We ran r2SCAN meta-GGA on CoFe4Ir7 (P-3m1, #164) and found that its total magnetic moment per atom is 0.00 μ_B/atom.

When positive charge carriers (holes) in cadmium(II) sulfide (P63mc, #186) is calculated with r2SCAN + spin-orbit coupling, the Seebeck coefficient S at T = 900 K and doping concentration 1e+18 cm⁻³ is 737 uV/K, the Seebeck coefficient S at T = 900 K and doping concentration 1e+19 cm⁻³ is 539 uV/K, the Seebeck coefficient S at T = 900 K and doping concentration 1e+20 cm⁻³ is 343 uV/K and the Seebeck coefficient S at T = 900 K and doping concentration 1e+21 cm⁻³ is 163 uV/K.

When Bi8Zn16V7SbO48 (P1) is calculated with r2SCAN meta-GGA, the average volume per atom is 13.1 A^3/atom.

We ran r2SCAN meta-GGA on Ca2Ge3MgNi4 (P-4m2, #115) and found that its 400–700 nm absorption cross section per volume of a sphere in water in the small-particle limit is 28 μm²/μm³ and its 700–1350 nm absorption cross section per volume of a sphere in water in the small-particle limit is 6.0 μm²/μm³.

When Bi2Sn2Te5 (P-3m1, #164) is calculated with r2SCAN + spin-orbit coupling (remark: The undoped crystal's own electrons and holes change the coefficient by 10 μV/K or more up to 10¹⁹ per cm³ at 300 K, up to 10²⁰ at 600 K and up to 10²⁰ at 900 K, and the second set's often at heavier doping and lower temperature too. Those values hang on the overlap, and on giving electrons and holes the same relaxation time. r2SCAN can close a real gap. HSE06 gives these bands no gap), the Seebeck coefficient at zero doping and 300 K with 1/τ(E) ∝ DOS(E) is -12 uV/K, the Seebeck coefficient at zero doping and 600 K with 1/τ(E) ∝ DOS(E) is -50 uV/K and the Seebeck coefficient at zero doping and 900 K with 1/τ(E) ∝ DOS(E) is -41 uV/K.

When C8H16N4S2 (P-1, #2) is calculated with r2SCAN+rVV10, the me* (DOS) is 6.8 m0, the NC (300 K) is 4.4e+20 per cm³, the ΔE to next CB is 0.15 eV, the hole effective mass is 3.8 m0, the DOS effective mass m*_DOS (holes) is 7.6 m0 and the effective valence band density of states (300 K) is 5.3e+20 per cm³.

When CeGeNi (P63/mmc, #194) is calculated with r2SCAN meta-GGA, the germanium 4s occupation number per atom is 1.3, the band center ε_4s − E_VBM of occupied Ge states is -8.56 eV, the germanium 4p occupation number per atom is 3.0 and the band center ε_4p − E_VBM of occupied Ge states is -2.34 eV.

When the (10-10) facet of CuHf6Te2 (P-62m, #189) (19.5 Å thin film) is calculated with r2SCAN+D3(BJ)-ATM, the surface energy σ is 1.57 J m⁻².